Computed values

At the DFT (LDA) level, zirconium(IV) selenide [No. 137] shows an energy relative to the P21/c structure of 183.2 meV/atom.